Calculated properties

| Crystal | Symmetry | System | Functional | Remark | Result |
|---|---|---|---|---|---|
| Ge(110) on a Sr₂SnS₄(010) substrate | - | - | r2SCAN+rVV10 | - | work of separation 0.940 J/m²; shortest distance across 2.23 Å; interface dipole 0.921 eV |
| intermetallic Hf₂Ag | I4/mmm | dilute solid solution of arsenic | r2SCAN | it replaces Ag; with a chemical potential of -0.32 eV for the replaced atom | heat of solution from its element -1.55 eV |
| Sr2Cu2Si | C2/c | - | r2SCAN | - | reflectance (450 nm) 50 %; reflectance (550 nm) 53 %; reflectance (633 nm) 57 %; reflectance (650 nm) 56 % |
| iron cobalt aluminum silicide FeCoAlSi | F-43m | - | r2SCAN | - | magnetic moment 0.00 μB/atom |
| calcium lanthanum niobium oxide Ca₂LaNbO₆ | R3 | - | r2SCAN | - | vibrational free energy (50 K) 58 meV/atom; vibrational free energy (100 K) 57 meV/atom; vibrational free energy (200 K) 47 meV/atom; vibrational free energy (298 K) 28 meV/atom; vibrational free energy (600 K) -65 meV/atom; vibrational free energy (1000 K) -245 meV/atom |
| FeCr2S4 | C2/m | - | PBEsol+DMFT | - | largest lasting moment of a d shell in the paramagnet 0.518 μB; largest instantaneous moment of a d shell 2.014 μB; mass enhancement of the quasiparticles 1.556 |
| rubidium mercury iodide RbHg₂I | Cmcm | - | r2SCAN+rVV10 | - | calculated least direct gap 2.07 eV; calculated band gap with spin-orbit coupling 1.29 eV |
| rubidium manganese oxide RbMn₃O₈ | C2/m | - | r2SCAN+U | - | magnetic moment 0.00 μB/atom |
| YScCF2 | P3m1 | - | r2SCAN | - | electron Frohlich coupling 1.56; electron polaron binding 102 meV; electron polaron mass 0.90 m_e; mean longitudinal polar phonon 64 meV |
| lithium chromium hafnium sulfide LiCrHfS₄ | Imma | - | r2SCAN | - | cohesive energy with spin-orbit coupling 4.77 eV/atom |
| potassium gadolinium copper sulfide K₂Gd₄Cu₄S₉ | C2/m | - | r2SCAN shifted to the HSE06 gap | - | refractive index at long wavelengths 2.50; electronic permittivity 6.25; refractive index at 589 nm 2.72; birefringence at long wavelengths 0.114; birefringence at 589 nm 0.163; onset of direct absorption at 1 per μm 2.68 eV |
| barium lanthanum aluminum oxide BaLaAlO₄ | P2₁2₁2₁ | - | r2SCAN | - | mean phonon frequency (Ba) 104 cm-1; mean phonon frequency (La) 135 cm-1; mean phonon frequency (Al) 489 cm-1; mean phonon frequency (O) 383 cm-1 |
| intermetallic NiAuIn | Imma | - | PBEsol | - | density of states within about 0.2 eV of the Fermi level 0.474 states/eV per atom |
| lithium vanadium sulfide LiV₂S₄ | F-43m | - | r2SCAN+rVV10 | - | magnetic moment 0.43 μB/atom |
| skutterudite Ru₄BaSb₁₂ | - | - | r2SCAN | - | mean Bader basin volume (Ba) 25.4 Å³; mean Bader basin volume (Ru) 19.7 Å³; mean Bader basin volume (Sb) 25.7 Å³ |
| Si₆H₁₂N₃OP | R3m | - | MS1 | - | calculated band gap 3.18 eV |